CsMgAuSe₂ (Cccm, orthorhombic); DFT (r2SCAN); net moment m per formula unit 0.00 Bohr magnetons
InAlS₃ (R3̄, rhombohedral); r²SCANh; net moment m per formula unit 0.00 Bohr magnetons
Mg₂FeH₆ (Fm3̄m, cubic); HSEsol; net moment m per formula unit 0.00 Bohr magnetons
Ba2Cu3O4F2 (I4/mmm); DFT (r2SCAN); net moment m per formula unit 1.00 Bohr magnetons
ZnBeAlPN4 (P21/c); DFT (r2SCAN); net moment m per formula unit 0.00 Bohr magnetons
TiMnCo₂ (P4/mmm, tetragonal); LDA (VWN); net moment m per formula unit 4.59 Bohr magnetons
GeV₄Se₈ (I4̄m2, tetragonal); DFT (r2SCAN); net moment m per formula unit 7.65 Bohr magnetons
Cu₁₆Cd₇CoSn₈Te₁₆S₁₆ (Fmm2, orthorhombic); r²SCAN+rVV10; net moment m per formula unit 0.00 Bohr magnetons
Sc₃SiS₂ (Immm, orthorhombic); DFT-PBEsol; net moment m per formula unit 0.00 Bohr magnetons
B2 MgTb; MS-PBEl (remark: other calculations of this phase find no net moment); net moment m per formula unit 6.44 Bohr magnetons
Mo₄CrGe₃ (I4/mcm, tetragonal); DFT (r2SCAN); net moment m per formula unit 0.00 Bohr magnetons
CuCd₂AlTe₄ (Pmn2₁, orthorhombic); HSE06+D3; net moment m per formula unit 0.00 Bohr magnetons
YTa3N6 (Pnma); DFT (r2SCAN); net moment m per formula unit 0.00 Bohr magnetons
Hf₂ZrN₄ (Cmcm, orthorhombic); DFT (r2SCAN); net moment m per formula unit 0.00 Bohr magnetons
RhCo₂Ni₈ (C2/m, monoclinic); DFT (r2SCAN); net moment m per formula unit 10.34 Bohr magnetons
CoPt₂Cu (P4/mmm, tetragonal); DFT (r2SCAN); net moment m per formula unit 0.00 Bohr magnetons
CoPdF₆ (R3̄, rhombohedral); r²SCAN+U; net moment m per formula unit 3.00 Bohr magnetons
Nb₃Sb₅O₁₅ (Pnc2, orthorhombic); r²SCAN+rVV10; net moment m per formula unit 0.00 Bohr magnetons
In₄S₅ (I4/m, tetragonal); r²SCAN+rVV10; net moment m per formula unit 0.00 Bohr magnetons
In₂CuO₄ (P4/ncc, tetragonal); DFT (r2SCAN) (remark: not the ground state); net moment m per formula unit 1.00 Bohr magnetons
Na₂S (P6₃mc, hexagonal); r²SCAN+rVV10; net moment m per formula unit 0.00 Bohr magnetons
VAu₄ (I4/m, tetragonal); BEEF-vdW (remark: not the ground state); net moment m per formula unit 2.42 Bohr magnetons
Mn₄CoGe (P4₂/mmc, tetragonal); DFT (r2SCAN); net moment m per formula unit 0.00 Bohr magnetons
ScC (P-62m); DFT (r2SCAN); net moment m per formula unit 0.00 Bohr magnetons
SnMoSiO₇ (P1, triclinic); r²SCANh; net moment m per formula unit 0.00 Bohr magnetons
Pb₂BiVO₆ (P4/mmm, tetragonal); DFT (LDA) (remark: not the ground state); net moment m per formula unit 0.95 Bohr magnetons
USb₂ (P4/nmm, tetragonal); PBEsol+U; net moment m per formula unit 0.00 Bohr magnetons
KGd₂H₂Se₂ (P6₃/mmc, hexagonal); DFT (r2SCAN) (remark: the magnetic order is undecided); net moment m per formula unit 14.75 Bohr magnetons
garnet-type Ca₃In₂Si₃O₁₂; DFT (r2SCAN); net moment m per formula unit 0.00 Bohr magnetons
Cs2NbCl6 (Fm-3m); r²SCAN+rVV10; net moment m per formula unit 1.00 Bohr magnetons
SrMg₅P₄ (P3̄m1, trigonal); LAK; net moment m per formula unit 0.00 Bohr magnetons
FeV₂Se₄ (I4₁md, tetragonal); DFT (r2SCAN); net moment m per formula unit 0.00 Bohr magnetons